We ran r2SCAN+rVV10 on In3Se2 (Fdd2) and found that its plasma frequency is 2.43 eV, its RMS Fermi velocity is 6.20 ×10⁵ m/s, its product of resistivity and mean free path is 53.2 ×10⁻¹⁶ Ω m², its lowest free-carrier plasma energy is 1.98 eV, its maximum plasma frequency is 2.94 eV and its resistivity–mean free path product along the best axis is 40.5 ×10⁻¹⁶ Ω m².
When TiPdAu4 (C2/m, #12) is calculated with r²SCAN, the plasma frequency is 3.25 eV, the RMS Fermi velocity is 3.95 ×10⁵ m/s, the product of resistivity and mean free path is 20.6 ×10⁻¹⁶ Ω m², the lowest free-carrier plasma energy is 3.03 eV, the maximum plasma frequency is 3.35 eV and the resistivity–mean free path product along the best axis is 19.2 ×10⁻¹⁶ Ω m².
We ran r²SCAN on Sc2Zr3Zn3 (Immm, #71) and found that its plasma frequency is 2.44 eV, its RMS Fermi velocity is 2.52 ×10⁵ m/s, its product of resistivity and mean free path is 22.4 ×10⁻¹⁶ Ω m², its lowest free-carrier plasma energy is 1.67 eV, its maximum plasma frequency is 2.90 eV and its resistivity–mean free path product along the best axis is 16.5 ×10⁻¹⁶ Ω m².
When La2In3Ge2 (C2/m, #12) is calculated with r²SCAN, the plasma frequency is 4.00 eV, the RMS Fermi velocity is 6.50 ×10⁵ m/s, the product of resistivity and mean free path is 21.2 ×10⁻¹⁶ Ω m², the lowest free-carrier plasma energy is 3.56 eV, the maximum plasma frequency is 4.40 eV and the resistivity–mean free path product along the best axis is 17.5 ×10⁻¹⁶ Ω m².
We ran r²SCAN on VCr5Ge2 (P-4m2) and found that its plasma frequency is 4.26 eV, its RMS Fermi velocity is 3.50 ×10⁵ m/s, its lowest free-carrier plasma energy is 3.68 eV and its maximum plasma frequency is 4.53 eV.
When Zr2CuB2 (Cmmm, #65) is calculated with r²SCAN, the plasma frequency is 4.20 eV, the RMS Fermi velocity is 4.50 ×10⁵ m/s, the product of resistivity and mean free path is 13.6 ×10⁻¹⁶ Ω m², the lowest free-carrier plasma energy is 3.89 eV, the maximum plasma frequency is 4.67 eV and the resistivity–mean free path product along the best axis is 11.2 ×10⁻¹⁶ Ω m².
When La2CoN3 (Immm, #71) is calculated with r²SCAN, the plasma frequency is 2.62 eV, the RMS Fermi velocity is 4.00 ×10⁵ m/s, the product of resistivity and mean free path is 30.3 ×10⁻¹⁶ Ω m², the lowest free-carrier plasma energy is 0.72 eV, the maximum plasma frequency is 4.27 eV and the resistivity–mean free path product along the best axis is 12.0 ×10⁻¹⁶ Ω m².
We ran r²SCAN on RhAl5 (Pmma, #51) and found that its plasma frequency is 5.71 eV, its RMS Fermi velocity is 9.59 ×10⁵ m/s, its product of resistivity and mean free path is 15.1 ×10⁻¹⁶ Ω m², its lowest free-carrier plasma energy is 4.71 eV, its maximum plasma frequency is 6.64 eV and its resistivity–mean free path product along the best axis is 11.6 ×10⁻¹⁶ Ω m².
When LaCoGe3 (Cmmm, #65) is calculated with r²SCAN, the plasma frequency is 3.25 eV, the RMS Fermi velocity is 4.01 ×10⁵ m/s, the product of resistivity and mean free path is 20.7 ×10⁻¹⁶ Ω m², the lowest free-carrier plasma energy is 2.01 eV, the maximum plasma frequency is 3.85 eV and the resistivity–mean free path product along the best axis is 15.1 ×10⁻¹⁶ Ω m².
We ran r²SCAN on ScTaB3 (Cmcm, #63) and found that its plasma frequency is 4.80 eV, its RMS Fermi velocity is 5.79 ×10⁵ m/s, its product of resistivity and mean free path is 13.0 ×10⁻¹⁶ Ω m², its lowest free-carrier plasma energy is 3.92 eV, its maximum plasma frequency is 6.12 eV and its resistivity–mean free path product along the best axis is 7.95 ×10⁻¹⁶ Ω m².
We ran r²SCAN on HfTi3C2As2 (P3m1) and found that its plasma frequency is 3.94 eV, its RMS Fermi velocity is 3.44 ×10⁵ m/s, its product of resistivity and mean free path is 11.7 ×10⁻¹⁶ Ω m², its lowest free-carrier plasma energy is 3.59 eV, its maximum plasma frequency is 4.10 eV and its resistivity–mean free path product along the best axis is 11.1 ×10⁻¹⁶ Ω m².
When CaAu8Sn3 (R3m, #160) is calculated with r²SCAN, the plasma frequency is 3.10 eV, the RMS Fermi velocity is 5.11 ×10⁵ m/s, the product of resistivity and mean free path is 28.6 ×10⁻¹⁶ Ω m², the lowest free-carrier plasma energy is 3.01 eV, the maximum plasma frequency is 3.14 eV and the resistivity–mean free path product along the best axis is 28.3 ×10⁻¹⁶ Ω m².
We ran r²SCAN on ZrNiZnIn (F-43m) and found that its plasma frequency is 4.92 eV, its RMS Fermi velocity is 6.51 ×10⁵ m/s and its product of resistivity and mean free path is 13.4 ×10⁻¹⁶ Ω m².
We ran r2SCAN+rVV10 on Ba2AgS2I2 (I4/mmm) and found that its plasma frequency is 2.46 eV, its RMS Fermi velocity is 8.16 ×10⁵ m/s, its product of resistivity and mean free path is 66.5 ×10⁻¹⁶ Ω m², its lowest free-carrier plasma energy is 0.11 eV, its maximum plasma frequency is 3.02 eV and its resistivity–mean free path product along the best axis is 44.4 ×10⁻¹⁶ Ω m².
When BaPdIn2Si (I4mm, #107) is calculated with r²SCAN, the plasma frequency is 4.94 eV, the RMS Fermi velocity is 7.29 ×10⁵ m/s, the product of resistivity and mean free path is 15.0 ×10⁻¹⁶ Ω m², the lowest free-carrier plasma energy is 4.62 eV, the maximum plasma frequency is 5.10 eV and the resistivity–mean free path product along the best axis is 13.9 ×10⁻¹⁶ Ω m².
We ran r²SCAN on YGaSn2 (I4/mmm, #139) and found that its plasma frequency is 5.44 eV, its RMS Fermi velocity is 9.13 ×10⁵ m/s, its product of resistivity and mean free path is 16.1 ×10⁻¹⁶ Ω m², its lowest free-carrier plasma energy is 4.72 eV, its maximum plasma frequency is 5.76 eV and its resistivity–mean free path product along the best axis is 15.0 ×10⁻¹⁶ Ω m².
We ran r²SCAN on Sc2Ni2Au (P4/mbm, #127) and found that its plasma frequency is 4.04 eV, its RMS Fermi velocity is 3.69 ×10⁵ m/s, its product of resistivity and mean free path is 12.2 ×10⁻¹⁶ Ω m², its lowest free-carrier plasma energy is 4.01 eV, its maximum plasma frequency is 4.11 eV and its resistivity–mean free path product along the best axis is 12.2 ×10⁻¹⁶ Ω m².
We ran r²SCAN on La6FeSn2 (P-62m, #189) and found that its plasma frequency is 1.64 eV, its RMS Fermi velocity is 2.33 ×10⁵ m/s, its product of resistivity and mean free path is 46.6 ×10⁻¹⁶ Ω m², its lowest free-carrier plasma energy is 1.16 eV, its maximum plasma frequency is 2.32 eV and its resistivity–mean free path product along the best axis is 26.0 ×10⁻¹⁶ Ω m².
We ran r²SCAN on BaZn3F9 (P6/mmm) and found that its plasma frequency is 1.88 eV, its RMS Fermi velocity is 2.28 ×10⁵ m/s, its product of resistivity and mean free path is 35.4 ×10⁻¹⁶ Ω m², its lowest free-carrier plasma energy is 1.42 eV, its maximum plasma frequency is 2.56 eV and its resistivity–mean free path product along the best axis is 19.3 ×10⁻¹⁶ Ω m².
We ran r²SCAN on MgNi4Si6 (I-42m, #121) and found that its plasma frequency is 4.27 eV, its RMS Fermi velocity is 5.41 ×10⁵ m/s, its product of resistivity and mean free path is 15.6 ×10⁻¹⁶ Ω m², its lowest free-carrier plasma energy is 3.11 eV, its maximum plasma frequency is 4.75 eV and its resistivity–mean free path product along the best axis is 12.7 ×10⁻¹⁶ Ω m².
We ran r²SCAN on UFeB4 (Pbam, #55) and found that its plasma frequency is 2.16 eV, its RMS Fermi velocity is 1.82 ×10⁵ m/s, its product of resistivity and mean free path is 21.1 ×10⁻¹⁶ Ω m², its lowest free-carrier plasma energy is 1.88 eV, its maximum plasma frequency is 2.57 eV and its resistivity–mean free path product along the best axis is 13.6 ×10⁻¹⁶ Ω m².
When V6MnFe (I4/mmm, #139) is calculated with r²SCAN, the plasma frequency is 3.89 eV, the RMS Fermi velocity is 3.30 ×10⁵ m/s, the product of resistivity and mean free path is 11.5 ×10⁻¹⁶ Ω m², the lowest free-carrier plasma energy is 2.64 eV, the maximum plasma frequency is 4.38 eV and the resistivity–mean free path product along the best axis is 9.13 ×10⁻¹⁶ Ω m².
When Mo3S3I (R-3, #148) is calculated with r²SCAN, the plasma frequency is 1.22 eV, the RMS Fermi velocity is 1.45 ×10⁵ m/s, the product of resistivity and mean free path is 51.6 ×10⁻¹⁶ Ω m², the lowest free-carrier plasma energy is 1.01 eV, the maximum plasma frequency is 1.31 eV and the resistivity–mean free path product along the best axis is 46.1 ×10⁻¹⁶ Ω m².
When Sr2La4As3N2 (I4/mmm, #139) is calculated with r2SCAN+rVV10, the plasma frequency is 1.98 eV, the RMS Fermi velocity is 4.08 ×10⁵ m/s, the product of resistivity and mean free path is 54.1 ×10⁻¹⁶ Ω m², the lowest free-carrier plasma energy is 0.37 eV, the maximum plasma frequency is 2.41 eV and the resistivity–mean free path product along the best axis is 36.6 ×10⁻¹⁶ Ω m².